| Crystal | Symmetry | Method | Remark | Result |
|---|---|---|---|---|
| triclinic SrV4O10 | P-1, No. 2 | HSE | without scattering by spins | lattice thermal conductivity along the a axis at 300 K from the Boltzmann transport equation with HSE06 3.07 W m⁻¹ K⁻¹; b-axis lattice thermal conductivity at 300 K (HSE06, phonon BTE) 3.19 W m⁻¹ K⁻¹; κL along c at 300 K (HSE06, phonon BTE) 1.47 W m⁻¹ K⁻¹; isotropic average of κl at 300 K in the absence of isotopic disorder (HSE06 Boltzmann transport calculation) 2.61 W m⁻¹ K⁻¹; BTE-calculated κ_latt in the direction of easiest heat flow at 300 K (DFT-HSE06) 3.29 W m⁻¹ K⁻¹ |
| orthorhombic CuGeON | Pmc21, No. 26 | HSE | - | lattice thermal conductivity along the a axis at 300 K from the Boltzmann transport equation with HSE06 32.42 W m⁻¹ K⁻¹; b-axis lattice thermal conductivity at 300 K (HSE06, phonon BTE) 24.96 W m⁻¹ K⁻¹; κL along c at 300 K (HSE06, phonon BTE) 27.85 W m⁻¹ K⁻¹; Λ50 at 300 K (phonon BTE, HSE06) 97.2 nm; isotropic average of κl at 300 K in the absence of isotopic disorder (HSE06 Boltzmann transport calculation) 29.77 W m⁻¹ K⁻¹; HSE06-BTE ratio of four-phonon to total scattering for heat-conducting modes at T = 300 K 11.2 % |